Computed values

Formula & Space group & System & Theory & Remark & E − E(Cm order, 44% unlike pairs) [meV per atom] \\
\hline
Hf1 S2 Se1 Te3 Zr2 & Cm & Cm order with 38% unlike pairs & HISS & doubtful: it includes the strain energy of another functional's geometry & -2.639 \\